DFT results

iron diarsenide (010) with a cubic zinc sulfide (110) overlayer by r2SCAN+rVV10 with HSE06 band edges => ΔE_v (film relative to the substrate) -0.64 eV, ΔE_c (film relative to the substrate) 1.44 eV
R-3c Al2O3(0001) on P-3m1 HfS2(0001) by r2SCAN+rVV10 with HSE06 band edges => ΔE_v (film relative to the substrate) -0.64 eV, ΔE_c (film relative to the substrate) 5.71 eV